Calculated properties

| crystal | symmetry | functional | surface energy γ of the lowest-energy face in its most stable termination [J/m^2] | WF of the most easily formed facet in its most stable termination [eV] |
|---|---|---|---|---|
| tetragonal ReCa$_{9}$O$_{9}$ | P4/nmm, #129 | DFT-PBEsol | 0.70 | 1.21 |
| tetragonal W$_{4}$ThBaSi$_{4}$C$_{2}$ | P4/mmm, #123 | DFT-r2SCAN | 0.16 | 2.14 |